Computed values

* In5Te3 (Cmcm): HSE06 theoretical band gap with spin-orbit coupling 0.00 eV